First-principles data

Crystal; Symmetry; Functional; Remark; Band gap by HSE06 [eV]; experiment
matlockite-type EuIF; -; HSE; -; 3.36; -
monoclinic europium(II) carbonate; P21/m; HSE; -; 2.75; -
monoclinic Cr2Nb4O13 (chromium niobium oxide); C2/m; HSE; -; 3.07; -
monoclinic Cs2CrO3 (cesium chromium oxide); C2/c; HSE; -; 3.23; -
triclinic lanthanum cobaltite; P-1; HSE; -; 2.74; LaCoO3 (perovskite, R-3c): band gap = 0.8 eV (approximate value)
monoclinic NdMnReO6 (neodymium manganese rhenium oxide); P21; HSE; 4f levels left out; 2.34; -
monoclinic ordered Cs0.5K0.5FeS2; C2; HSE; -; 2.52; -
orthorhombic CoMoO5P; Imma; HSE; -; 2.78; -
TlSb2AsTe2; P-3m1; HSE; -; 0.00; -
alpha-NaFeO2; R-3m; HSE; -; 2.89; -
tetragonal BaPrMn2O5 (barium praseodymium manganese oxide); P4/mmm; HSE; 4f levels left out; 0.00; -
Cr5VS8; F-43m; HSE; -; 0.64; -